DFT results

Calculations on fluorite-type PtSn₂ with DFT (r2SCAN) yield a lattice vibrational free energy at 50 K of 20 meV atom⁻¹, a lattice vibrational free energy at 100 K of 13 meV atom⁻¹, a lattice vibrational free energy at 200 K of -14 meV atom⁻¹, a lattice vibrational free energy at 298 K of -53 meV atom⁻¹, a lattice vibrational free energy at 600 K of -217 meV atom⁻¹ and a lattice vibrational free energy at 1000 K of -495 meV atom⁻¹.
With r2SCAN+U, we obtain for orthorhombic barium iron tungsten oxide Ba₂FeWO₆ [Immm, orthorhombic] a magnetic moment per atom of 0.00 Bohr magnetons per atom.